Computed values

NaH2F3 (space group Cmcm, orthorhombic) | DFT-PBE | volume of the conventional unit cell 292.1 Å³ | number of formula units Z 4
LaInOSe2 (space group P4/nmm, tetragonal) | DFT-PBEsol | cell volume (10 atoms) 223.7 Å³
SrPdCuGe2 (space group I-4m2, tetragonal) | PET-OMAD-S (machine-learned potential) | unit-cell volume 187.3 Å³ | number of atoms in the cell 10 | volume per atom 18.73 Å³
BaGaSbO (space group Pmn2_1, orthorhombic) | DFT-r2SCAN | cell volume V 628.1 Å³ | number of formula units Z 6
CoNi2Zn (space group P4/mmm, tetragonal) | WC | cell volume V (Z = 1) 43.85 Å³ | volume per atom 10.96 Å³
Y3Ni2PdAl3 (space group P-6, hexagonal) | DFT (LDA) | unit cell volume 158.6 Å³ | number of formula units Z 1
Ga2PTe (space group P-3m1) | DFT-r2SCAN | volume of the unit cell (8 atoms) 207.3 Å³
Bi2SCl4 (space group I4/mcm) | r2SCAN+D4 | cell volume V 797.2 Å³ | number of atoms in the cell 28
AsS3 (space group I2_13, cubic) | r2SCAN+rVV10 | cell volume 1277 Å³ | number of formula units Z 8 | volume per atom 39.92 Å³
ZrCu2Al (space group P63/mmc) | MACE-MPA-0 (machine-learned potential) | unit cell volume (Z = 2) 125.1 Å³ | volume per atom 15.64 Å³
Nb2Ge (space group P-62m, hexagonal) | PET-OMAD-S (machine-learned potential) | unit cell volume 150.9 Å³ | number of atoms in the cell 9
CrCoB3 (space group Cmcm, orthorhombic) | DFT-r2SCAN | cell volume 153.4 Å³ | number of atoms in the cell 20